First-principles data

Zr2Ti2SnSb (I4mm, no. 107) | HSE12s | unit-cell volume (Z = 2) 245.9 Å³